First-principles data

Na<sub>2</sub>Te<sub>2</sub>O<sub>7</sub> (space group Imma, No. 74), temp. 300 K / r2SCAN meta-GGA / median heat-carrier MFP: 20 nm / median heat-carrier speed: 3.2 km s⁻¹ / median relaxation time of heat-carrying phonons: 6.2 ps
CoCr<sub>2</sub>SeS<sub>3</sub> (space group Imm2, No. 44), temp. 600 K / r2SCAN meta-GGA / median heat-carrier MFP: 75 nm / median heat-carrier speed: 3.1 km s⁻¹ / median relaxation time of heat-carrying phonons: 20 ps